## LaOsGe3 in I4mm
r²SCAN results
crystallographic density D_x: 9.00 g/cm³
energy of cohesion: 5.30 eV per atom
N(E_F): 0.384 per eV per atom